{"compound": "Heusler GaVMn₂", "method": "RPBE", "unit-cell volume [Å³]": 202.2, "number of formula units Z": 4}
{"compound": "PtIrW₂", "space_group": "Pmm2, orthorhombic", "method": "SevenNet-l3i5 (machine-learned potential)", "unit-cell volume [Å³]": 61.54, "number of atoms in the cell": 4, "volume per atom [Å³]": 15.38}
{"compound": "Fe₁₃Si₃", "space_group": "Pm3̄m, cubic", "method": "DFT-r2SCAN", "unit-cell volume [Å³]": 181.4, "number of formula units Z": 1}
{"compound": "monoclinic silver(I,III) oxide", "method": "WC", "remark": "doubtful", "unit-cell volume (8 atoms) [Å³]": 103.6}
{"compound": "SnZrBa₂O₆", "space_group": "Fm3̄m, cubic", "method": "DFT-PBE", "unit-cell volume [Å³]": 591.0, "number of formula units Z": 4}
{"compound": "half-Heusler BiFeNb", "method": "DFT (LDA)", "unit-cell volume [Å³]": 212.4, "number of atoms in the cell": 12, "volume per atom [Å³]": 17.70}
{"compound": "C16H10O4", "space_group": "P21/c", "method": "r²SCAN+rVV10", "unit-cell volume [Å³]": 576.0, "number of formula units Z": 2, "volume per atom [Å³]": 9.600}
{"compound": "In₉Ni₄Dy₁₁", "space_group": "Cmmm, orthorhombic", "method": "DFT-PBE", "unit-cell volume (48 atoms) [Å³]": 1140}